First-principles data

## Sr₃Ta₄O₁₂ [Im3̄]
r²SCAN results
theoretical density: 7.68 g cm⁻³
decomposition energy (negative if stable): 25 meV atom⁻¹
atomisation energy per atom: 6.95 eV atom⁻¹
density of states at the Fermi energy: 0.18 per eV per atom

## SrIn₁₂O₁₉ [P6₃/mmc]
r²SCAN+rVV10 results
theoretical density: 6.80 g cm⁻³
decomposition energy (negative if stable): 81 meV atom⁻¹
atomisation energy per atom: 4.66 eV atom⁻¹

## U2OsC2 [I4/mmm]
r²SCAN results
theoretical density: 15.24 g cm⁻³
decomposition energy (negative if stable): -51 meV atom⁻¹
atomisation energy per atom: 7.14 eV atom⁻¹
density of states at the Fermi energy: 0.41 per eV per atom